{"formula": "ScGe₂SbS₅", "sg": "P3m1", "xc": "vdW-DF", "volume of the unit cell [Å³]": 213.1, "number of formula units Z": 1, "volume per atom [Å³]": 23.68}
{"formula": "Mg2Pb2SSe3", "sg": "P3m1", "xc": "vdW-DF-cx", "volume of the unit cell (8 atoms) [Å³]": 254.8}
{"formula": "MnSnPb", "sg": "Ima2", "xc": "MACE-MPA-0 (machine-learned potential)", "volume of the unit cell (Z = 4) [Å³]": 271.3}
{"formula": "Sn₂WO₅", "sg": "P2₁/c", "xc": "r²SCAN+rVV10", "volume of the unit cell (Z = 8) [Å³]": 1048}
{"formula": "AlGe₂As", "sg": "Pmn2₁", "xc": "r²SCANh", "volume of the unit cell (Z = 4) [Å³]": 365.0}
{"formula": "CuAu-type NaBi", "xc": "PET-OMAD-S (machine-learned potential)", "volume of the unit cell [Å³]": 55.57, "number of formula units Z": 1, "volume per atom [Å³]": 27.79}
{"formula": "Li₄ZnN₂", "sg": "R3̄m", "xc": "DFT-LDA", "volume of the unit cell (hexagonal axes, Z = 3) [Å³]": 207.7, "volume per atom [Å³]": 9.892}
{"formula": "Hf₆ZrTiRh₄", "sg": "I4mm", "xc": "HSE", "volume of the unit cell [Å³]": 439.4, "number of atoms in the cell": 24}
{"formula": "GaAlAsSb", "sg": "Pmm2", "xc": "SevenNet-l3i5 (machine-learned potential)", "volume of the unit cell [Å³]": 212.4, "number of formula units Z": 2}
{"formula": "LiSrNiF₆", "sg": "P3̄1c", "xc": "PBE+U", "volume of the unit cell [Å³]": 246.8, "number of formula units Z": 2, "volume per atom [Å³]": 13.71}
{"formula": "BiSe3", "sg": "R3m", "xc": "GGA-PBEsol", "volume of the unit cell (hexagonal axes, 12 atoms) [Å³]": 296.8}
{"formula": "Cu₂Ta₃HS₆", "sg": "P6₃/mcm", "xc": "r²SCAN+rVV10", "volume of the unit cell (24 atoms) [Å³]": 366.7}
{"formula": "SrBaNI", "sg": "P3̄m1", "xc": "vdW-DF-cx", "volume of the unit cell [Å³]": 227.1, "number of atoms in the cell": 8, "volume per atom [Å³]": 28.39}
{"formula": "IrRhZnAl", "sg": "F4̄3m", "xc": "GGA-PBEsol", "volume of the unit cell (Z = 4) [Å³]": 212.0}
{"formula": "SiGe", "sg": "Pmma", "xc": "PET-MAD-S 1.6 (machine-learned potential)", "volume of the unit cell [Å³]": 85.58, "number of formula units Z": 2, "volume per atom [Å³]": 21.39}
{"formula": "Hf₃C₂", "sg": "R3̄m", "xc": "GGA-PBEsol", "volume of the unit cell (hexagonal axes, Z = 3) [Å³]": 218.5, "volume per atom [Å³]": 14.56}
{"formula": "In₁₅Ge₁₆ReTe₄₈", "sg": "C2", "xc": "r²SCAN+rVV10", "volume of the unit cell [Å³]": 5069, "number of formula units Z": 2, "volume per atom [Å³]": 31.68}
{"formula": "CaLaZnTaO₆", "sg": "Cm", "xc": "GGA-PBEsol", "volume of the unit cell [Å³]": 246.3, "number of atoms in the cell": 20, "volume per atom [Å³]": 12.32}
{"formula": "MgZr₂Zn", "sg": "Cm", "xc": "r²SCAN", "volume of the unit cell [Å³]": 161.6, "number of formula units Z": 2}
{"formula": "Pb₁₃TcS₁₄", "sg": "R3̄", "xc": "r²SCAN+rVV10", "volume of the unit cell (hexagonal axes) [Å³]": 2145, "number of atoms in the cell": 84}
{"formula": "Sc₅HfAg₄", "sg": "P4/mmm", "xc": "r²SCAN", "volume of the unit cell [Å³]": 205.7, "number of atoms in the cell": 10, "volume per atom [Å³]": 20.57}
{"formula": "HgAsP", "sg": "R3m", "xc": "GGA-PBEsol", "volume of the unit cell (hexagonal axes, Z = 3) [Å³]": 213.7}
{"formula": "Sr₃Ag₂Mg₂P₄", "sg": "P3̄m1", "xc": "GGA-PBEsol", "volume of the unit cell [Å³]": 249.3, "number of formula units Z": 1}
{"formula": "MgLaScIn", "sg": "Imm2", "xc": "r²SCAN", "volume of the unit cell (Z = 2) [Å³]": 213.1}